Calculated properties

* Si7C (Amm2): DFT (r2SCAN) density 2.482 g/cm³, mean distance to the nearest neighbour 2.144 Å, lattice constant a 3.646 Å, lattice constant b 7.361 Å, lattice constant c 10.40 Å, mean distance from the Si site to its first shell of neighbours 2.267 Å
* amorphous Si56Mg32Sc12 oxynitride with 28% N: a learned potential density 2.838 g/cm³, number density 81.379 atoms/nm³, mean coordination of the cations 4.441
* Li (Im-3m): DFT (r2SCAN) density 0.55 g/cm³, energy above competing phases 0 meV/atom, cohesive energy 1.58 eV/atom, states at Fermi level 0.43 per eV per atom [measured: density 0.534 g/cm³ (at STP), cohesive energy 158 kJ/mol (bcc)]
* perovskite MnHoO3: r2SCAN+rVV10 density 8.05 g/cm³, energy above competing phases -38 meV/atom
* amorphous B66Zr22Si12 oxynitride with 17% N: r2SCAN+rVV10 (remark: a learned potential made the glass) density 2.972 g/cm³, Young's modulus 73.183 GPa, mean coordination of the cations 3.826, mean bond length 1.691 Å, formation energy -2.498 eV/atom
* PdSe2 (#58): DFT (r2SCAN) density 6.25 g/cm³, energy above competing phases 49 meV/atom, cohesive energy 3.33 eV/atom [measured: PdSe2 (distorted pyrite-type orthorhombic, Pbca): density 6.77 g/cm³]
* TaCO4 (#136): r2SCAN+rVV10 density 5.37 g/cm³, energy above competing phases 77 meV/atom, cohesive energy 6.84 eV/atom
* GaTbF4 (#8): DFT (r2SCAN) density 5.01 g/cm³, energy above competing phases 205 meV/atom